{"compound": "tetragonal CrTi2", "space_group": "I4/mmm", "system": "(001) plane strained biaxially by -3%", "method": "r2SCAN", "mean atomic volume [Å^3/atom]": 14.7}
{"compound": "Mo2GaC(0001)/ZnGeAs2(110) stack", "method": "r²SCAN+rVV10", "remark": "this method failed a lab check: work of separation", "interfacial work of separation [J/m2]": 3.25}
{"compound": "HfPtSe3Te", "space_group": "C2/m", "system": "sheet, 1 layer", "method": "r²SCAN+rVV10", "near-Fermi-level density of states (DOS, window half-width ≈ 0.2 eV) [states/eV per atom]": 0.186}
{"compound": "rhombohedral PtNiF6", "space_group": "R-3", "method": "SevenNet-l3i5 (machine-learned potential)", "lowest zone-center optical phonon frequency (negative if imaginary) [cm⁻¹]": 130.4}
{"compound": "GaInBi2", "space_group": "R3m", "method": "HSE06", "theoretical E_gap [eV]": 0.00}
{"compound": "KHSeO3", "space_group": "P-1", "method": "r²SCAN + spin-orbit coupling", "valence-band spin splitting Δ_v [meV]": 0.00, "valence-band spin-splitting coefficient α [eV Å]": 0.00, "conduction-electron spin splitting [meV]": 0.00, "spin-splitting coefficient α_CB [eV Å]": 0.00}
{"compound": "tetragonal Zn2RhHf3", "space_group": "P4/mmm", "method": "r2SCAN", "reflectivity for light of wavelength 450 nm [%]": 51, "reflectivity for light of wavelength 550 nm [%]": 58, "reflectivity for light of wavelength 633 nm [%]": 61, "reflectivity for light of wavelength 650 nm [%]": 62}
{"compound": "cubic Al16Fe7Nb6", "space_group": "Fm-3m", "system": "double counting: fixed, bands: pbesol, kelvin: 600", "method": "PBEsol+DMFT at 600 K with a fixed double counting, paramagnetic", "energy gap from paramagnetic DMFT [eV]": 0.0, "effective mass enhancement from dynamical mean-field theory": 1.63, "Sommerfeld coefficient γ per formula unit from DMFT [mJ/(mol K²)]": 121.3, "DMFT long-time local moment along one axis in the paramagnetic state, maximum over sites [Bohr magnetons]": 0.69, "maximum DMFT instantaneous local moment √⟨m_z²⟩ [Bohr magnetons]": 1.80}
{"compound": "tetragonal AlNaSi", "space_group": "P4/nmm", "system": "(001) plane strained biaxially by +2%", "method": "r2SCAN", "lowest zone-center optical phonon frequency (negative if imaginary) [cm⁻¹]": 112.8}
{"compound": "K4NiF6", "space_group": "R-3c", "method": "r²SCAN+U", "hole effective density of states (Nv) at 300 K [per cm³]": 4.2e+21, "energy separation to the next valence band of the same spin [eV]": 0.00, "energy separation between the spin-up and spin-down valence-band maxima [eV]": 0.00}
{"compound": "rhombohedral Ti3RhTe6", "space_group": "R-3", "method": "r2SCAN", "electronic density of states N(E_F) with SO coupling [per eV per atom]": 0.55}
{"compound": "hexagonal AlGa2Y6(10-10) surface", "space_group": "P-62m", "system": "slab thickness = 20.2 Å", "method": "r2SCAN", "near-Fermi-level density of states (DOS, window half-width ≈ 0.2 eV) [states/eV per atom]": 1.202}
{"compound": "monoclinic Au2Sr4O", "space_group": "P21/m", "method": "r2SCAN", "mean atomic volume [Å^3/atom]": 31.9}
{"compound": "Re3B on top of 6H-SiC(000-1)", "method": "r²SCAN with HSE06 band edges", "remark": "this method failed its lab check", "Schottky barrier Φ_n [eV]": 1.18, "Schottky barrier Φ_p [eV]": 1.73}
{"compound": "tetragonal VNbO5", "space_group": "P4/nmm", "system": "external pressure of 3 GPa", "method": "PBEsol", "lowest zone-center optical phonon frequency (negative if imaginary) [cm⁻¹]": -68.38}
{"compound": "trigonal InTlTeO6", "space_group": "P321", "method": "r2SCAN", "density [g cm⁻³]": 7.78, "formation energy with respect to competing phases [meV per atom]": 24, "cohesion energy [eV per atom]": 3.89}
{"compound": "trigonal TcFr2F6", "space_group": "P-3m1", "method": "r2SCAN", "Curie–Weiss temperature [K]": -2.0}
{"compound": "hexagonal Co6FeGe", "space_group": "P-6m2", "method": "r2SCAN", "ε″ (interband, 0.5 eV)": 94, "ε″ (interband, 0.75 eV)": 66, "ε″ (interband, 1 eV)": 50, "ε″ (interband, 1.25 eV)": 37, "ε″ (interband, 1.5 eV)": 34, "ε″ (interband, 2 eV)": 26}
{"compound": "inverse Heusler CoFe2Ge", "system": "Ge 3d XPS peak, reference: germanium, in space group 227", "method": "r2SCAN", "core-electron binding energy (CEBE) measured from the Fermi level [eV]": 28.89, "chemical shift of the core level [eV]": -0.47, "initial-state core-level shift [eV]": -0.14, "screening contribution to ΔE_B [eV]": -0.32}
{"compound": "monoclinic Mn3Ba8N8", "space_group": "C2/m", "method": "r2SCAN", "theoretical E_gap [eV]": 0.00}
{"compound": "Ni4Cu4Zn", "space_group": "I4/mmm", "system": "(001) surface, 5.3 Å film", "method": "HSE06", "theoretical E_gap [eV]": 0.00}
{"compound": "Sr2MgRhO6", "space_group": "I4/m", "system": "(110) surface, ending in Sr2O2 over O, from the bulk band edges", "method": "r2SCAN", "surface ionization potential [eV]": 4.50}
{"compound": "ZnAl4S7", "space_group": "Pmn21", "system": "at 300 K", "method": "r²SCAN+rVV10", "κ_L along a in a single 100 nm grain [W/mK]": 1.6, "intragrain lattice thermal conductivity along b for a grain size of 100 nm [W/mK]": 1.9, "c-axis κ_ph within one 100 nm crystallite [W/mK]": 2.8}
{"compound": "Hf4MnRu5", "space_group": "P4/mmm", "method": "r2SCAN", "Mn-site μ_spin magnitude (incl. SOC) [Bohr magnetons]": 3.88}